First-principles data

crystal & space group & case & method & result & observed \\
\hline
polar orthorhombic hafnia & Pca2$_{1}$ & - & PBEsol & static dielectric constant κ 22.3 & HfO2 (orthorhombic ferroelectric, Pca21): static permittivity 30 (approximate value, polycrystalline film) \\
rhombohedral rubidium yttrium hafnium sulfide Rb$_{3}$Y$_{3}$HfS$_{8}$ & R$\bar{3}$m & - & HSE06 & computed smallest valence-to-conduction band separation at the same k-point 2.90 eV; computed E$_{g}$^SOC 2.85 eV; computed min. direct gap (incl. SOC) 2.85 eV & - \\
rhombohedral cesium protactinium fluoride CsPaF$_{6}$ & R$\bar{3}$ & - & r²SCAN & electron density-of-states effective mass 48 mₑ; CB effective density of states at 300 K 8.5e+21 cm⁻³; CB1–CB2 separation 0.53 eV; hole effective mass m$_{p}$* 5.1 mₑ; hole density-of-states effective mass 9.0 mₑ; valence band effective density of states N$_{v}$ at 300 K 6.7e+20 cm⁻³ & - \\
monoclinic lanthanum magnesium tin telluride La$_{2}$MgSnTe$_{6}$ & Pm & - & r2SCAN+rVV10 & crystallographic density D$_{x}$ 6.09 g/cm3; E$_{hull}$ (compound itself excluded from the hull) 20 meV/atom; E$_{coh}$ 4.10 eV atom⁻¹; N(E$_{F}$) 0.11 per eV per atom & - \\
orthorhombic magnesium gold germanide Mg$_{2}$Au$_{5}$Ge & Cmmm & - & r²SCAN & occupation n_5d per Au atom 9.7; centre of gravity of the occupied Au 5d states with respect to the Fermi energy -4.90 eV; occupation n_4s per Ge atom 1.8; centre of gravity of the occupied Ge 4s states with respect to the Fermi energy -8.32 eV; occupation n_4p per Ge atom 3.2; centre of gravity of the occupied Ge 4p states with respect to the Fermi energy -3.94 eV & - \\
monoclinic LiCeClF$_{4}$ & C2/m & - & r²SCAN & d$_{NN}$(Li–F) 1.82 angstrom; d$_{NN}$(Ce–F) 2.11 angstrom; d$_{NN}$(Ce–Cl) 2.78 angstrom & - \\
monoclinic La-Rh-Ir compound La$_{3}$RhIr & C2/m & - & r²SCAN & occupation n_5d per La atom 2.0; centre of gravity of the occupied La 5d states with respect to the Fermi energy -2.16 eV; occupation n_4f per La atom 0.2; centre of gravity of the occupied La 4f states with respect to the Fermi energy -2.19 eV; occupation n_4d per Rh atom 8.4; centre of gravity of the occupied Rh 4d states with respect to the Fermi energy -2.47 eV & - \\
cubic cadmium zinc selenide Cd$_{3}$ZnSe$_{4}$ & P$\bar{4}$3m & p-type conduction & HSE06+SOC & maximum S²σ/τ at 300 K 6.9 ×10¹⁰ W/(m K² s); maximum S²σ/τ at 600 K 24 ×10¹⁰ W/(m K² s); maximum S²σ/τ at 900 K 50 ×10¹⁰ W/(m K² s) & - \\
Zr5C3As2 & R-3m & - & r²SCAN & phonon energy at 50% accumulation of the 77 K electrical resistivity 21 meV & - \\
monoclinic NHS$_{2}$O$_{4}$F$_{2}$ & P2$_{1}$ & - & r2SCAN+rVV10 & ΔE$_{hull}$ 75 meV/atom; E$_{coh}$ 3.84 eV atom⁻¹; crystallographic density D$_{x}$ 2.39 g/cm3 & - \\
monoclinic Zn$_{2}$Si$_{2}$As$_{3}$P & C2 & - & r2SCAN+SOC & 900 K conductivity-to-relaxation-time ratio (undoped) 0.0016 ×10¹⁸ per Ω m s & - \\
Cd4HgSSe4 & R3m & +1.6% biaxial strain in the (0001) plane & HSE06 & computed minimum direct band gap 0.937 eV; E$_{strain}$ 4.038 meV/atom; direction-averaged in-plane stress σ$_{ip}$ (positive for tension) 1.410 GPa & - \\
monoclinic sodium thulium bromide Na$_{3}$TmBr$_{6}$ & C2 & - & r2SCAN+rVV10 & d$_{NN}$(Tm–Br) 2.75 angstrom; d$_{NN}$(Na–Br) 2.91 angstrom & - \\
trigonal barium calcium selenide BaCa$_{2}$Se$_{3}$ & P$\bar{3}$m1 & - & r2SCAN+rVV10 & Ba-projected mean phonon frequency 94 1/cm; Ca-projected mean phonon frequency 168 1/cm; Se-projected mean phonon frequency 123 1/cm & - \\
hexagonal barium cadmium selenide BaCd$_{3}$Se$_{4}$ & P6$_{3}$/mmc & using the BaCa$_{3}$Se$_{4}$ cell parameters & rVV10 & computed band-gap energy 0.22 eV & - \\
monoclinic yttrium molybdenum silicide Y$_{2}$Mo$_{3}$Si$_{4}$ & P2$_{1}$/c & - & r²SCAN & occupation n_4d per Y atom 2.3; centre of gravity of the occupied Y 4d states with respect to the Fermi energy -2.95 eV; occupation n_4d per Mo atom 5.4; centre of gravity of the occupied Mo 4d states with respect to the Fermi energy -2.59 eV; occupation n_3p per Si atom 2.8; centre of gravity of the occupied Si 3p states with respect to the Fermi energy -3.56 eV & - \\